DFT results

the cobalt hafnium silicide Co₂HfSi₂ (No. 139) was studied in PBEsol, where its C33 equals 356.7 GPa, its C44 equals 120.6 GPa, its polycrystalline Poisson's ratio ν (Hill average) equals 0.266, its aggregate compressional wave velocity V_P equals 6.309 km/s, its transverse wave speed c_T in a polycrystalline solid equals 3.561 km/s and its Θ_D (elastic) equals 502.0 K.
H at an interstitial site (Hᵢ) in Ca₄SiP₄ (No. 218) was studied in r2SCAN, against HSE06's band edges, where its donor level below the CBM equals 0.36 eV, its acceptor level position above E_v equals 1.57 eV and its deepest defect level measured from the nearest band edge equals 0.36 eV.
Within PET-OMat-S (machine-learned potential), hcp Ag (at 1.5 GPa) is found to have a frequency of the lowest Γ-point optical mode (negative values denote imaginary frequencies) of 63.59 cm⁻¹.
Within r2SCAN+rVV10, the potassium protactinium selenide KPaSe₃ (No. 221) is found to have a volumetric mass density of 5.17 g/cm³, a signed distance to the hull of all other phases (positive above) of 34 meV/atom and an atomisation energy per atom of 4.72 eV atom⁻¹.
the bismuth manganese telluride Bi₂Mn₂Te₅ (No. 164) was studied in r2SCAN+rVV10, where its calculated direct band gap equals 1.26 eV.
Within r2SCAN+rVV10, AlPO4 (Cmcm) is found to have a volumetric mass density of 3.53 g/cm³, a signed distance to the hull of all other phases (positive above) of 26 meV/atom and an atomisation energy per atom of 5.98 eV atom⁻¹. As measured, AlPO4 (berlinite, P3121) has a density of 2.56 g/cm³.
Cr3O4 (I41/amd) was studied in r2SCAN+U, where its volume per atom equals 10.4 Å^3/atom.
intermetallic Sc₃Ti₂Ga₄ (No. 193) was studied in PBE, where its net magnetic moment μ equals 0.29 μ_B/atom.
intermetallic Ru₃OsAl₈ (No. 71) was studied in PET-OMAD-S (machine-learned potential), where its formation enthalpy equals -0.62 eV atom⁻¹.
K₂Zn(CO₃)₂ (No. 12) was studied in r2SCAN, where its formation enthalpy equals -1.75 eV atom⁻¹.
Within r2SCAN, with polar phonons by Feynman's polaron, tetragonal double perovskite Sr₂ZnWO₆ is found to have a hole large-polaron effective mass of 1.590 m0.
An ultrathin sheet of FeC₂N₂Te₂ (No. 12) (1 layer) was studied in LDA, where its cleavage energy equals 0.17 J/m^2.
Within PBEsol, intermetallic Li₂AuGa (No. 216) is found to have a density of states within about 0.2 eV of the Fermi energy of 0.294 states/eV per atom, a Fermi-surface average of v_F of 10.44 10⁵ m/s, a polycrystalline shear modulus in the Voigt-Reuss-Hill approximation of 32.05 GPa, a Young's modulus (Voigt–Reuss–Hill average) of 83.46 GPa, a C11 of 86.45 GPa and a C12 of 62.05 GPa.
CoPSe (No. 198) was studied in r2SCAN, where its calculated direct band gap equals 1.45 eV.
intermetallic Pd₄Cu₃Zn (No. 229) was studied in r2SCAN, where its room-temperature resistivity equals 2.8 μΩ-cm.
the manganese oxide MnO (No. 63) was studied in r2SCAN+U, where its net magnetic moment μ equals 0.00 μ_B/atom.